Q: What does r²SCAN+rVV10 give for CsTlPbS2 (C2/m)?
A: The energy above the hull (EAH) is 65 meV atom⁻¹, the cohesive energy per atom is 3.24 eV atom⁻¹, the theoretical density is 5.95 g/cm3 and the ΔE_f with SOC is -0.703 eV atom⁻¹.

Task: estimate the MACE-MPA-0 (machine-learned potential) result for Zr2Sn (I4/mmm).
Answer: G_H 37.97 GPa, E_VRH 102.5 GPa, elastic constant C11 131.8 GPa, elastic constant C12 122.6 GPa, elastic constant C13 82.22 GPa and elastic constant C33 187.7 GPa

Q: What does r²SCAN shifted to the HSE06 gap give for Na3O6Rb2Re (C2/m, #12)?
A: The direct absorption edge (α = 1 μm⁻¹) is 3.84 eV, the theoretical onset–gap separation (E_onset − E_gap) is 0.28 eV, the direct absorption edge (α = 10 μm⁻¹) is 4.20 eV, the direct-transition absorption coefficient α(589 nm) is 0.00 per μm and the photovoltaic efficiency limit of a 0.5 μm film from direct optical transitions is 0.3 %.

Q: What does r²SCAN and r²SCAN+rVV10 give for CdMgP4Sn2 (I-4, #82) (remark: signs depend on the cell's orientation)?
A: The electronic contribution to the Pockels coefficient r63 is -3.74 pm/V, the electronic contribution to the Pockels coefficient r41 is -3.60 pm/V, the electronic contribution to the Pockels coefficient r13 is -0.06 pm/V and the electronic contribution to the Pockels coefficient r51 is -0.05 pm/V.

Q: What does r²SCAN, of the electrons alone, at long wavelengths give for In2Te4Zn (I-4, #82)?
A: The n_max − n_min is 0.016 and the refractive index is 2.921.

Q: What does r²SCAN+rVV10 give for a (101)-oriented surface of Al4Ca (I4/mmm, #139)?
A: The WF is 3.30 eV.

Task: estimate the PET-OMat-S (machine-learned potential) result for P2Pt5Y2 (P4/mmm, #123).
Answer: ΔE_f -1.04 eV atom⁻¹

Task: estimate the DFT (r2SCAN) result for Li2PbGeS4 (I-42m) (+1.2% uniaxial strain along [001]).
Answer: softest optical mode frequency at q = 0 (negative if unstable) 10.20 cm⁻¹, mean electronic dielectric constant ε_∞ 6.673, directionally averaged long-wavelength refractive index 2.583 and optical birefringence (extraordinary minus ordinary) -0.008

Q: What does r²SCAN+rVV10 with HSE06 band edges give for a film of cubic beryllium sulfide (110) on silica (101) (I-42d), fit 3?
A: The ΔE_v (BeS relative to SiO2) is 2.08 eV and the ΔE_c (BeS relative to SiO2) is -1.66 eV.

Task: estimate the DFT (r2SCAN) result for Ca2Ir4MgSn3 (P-4m2, #115).
Answer: Mg quadrupolar coupling constant C_Q (absolute value) 0.979 MHz and highest-frequency Mg NQR line 0.294 MHz

Q: What does DFT (r2SCAN) give for a (101)-oriented surface of AgCa2Pt2 (Immm, #71) (outermost layer Ag, subsurface Ca and, on the other side, outermost layer Ca, subsurface 2 Pt)?
A: The mean surface excess energy per unit area is 1.06 J m⁻² and the mean tensile surface stress averaged over in-plane directions is 1.5 N/m.

Q: What does r²SCAN+rVV10 give for SbSe3Te2Y6 (C2/m, #12)?
A: The ε_1 at 633 nm is -1.2 and the ε_2 at 633 nm is 5.1.